compound & symmetry & method & magnetic moment [μB/formula unit] \\
\hline
KWSbO6 & P1 & DFT-r2SCAN & 0.00 \\